vdW-DF2 predicts that Rb2WO2F4 (C2/m) has an average volume per atom of 17.6 A^3/atom.